DFT results

Formula & Symmetry & Case & Theory & Energy of substitution [eV] \\
\hline
rhombohedral barium hexafluororhodate(IV) & R-3m & Cl-for-F substitution, substituted fraction x = 1/18 & SevenNet-l3i5 (machine-learned potential) & 1.91 \\